First-principles data

LiBaMgSiN3 (C2/m) by r2SCAN+rVV10 => cell volume 369.9 Å³, number of atoms in the cell 28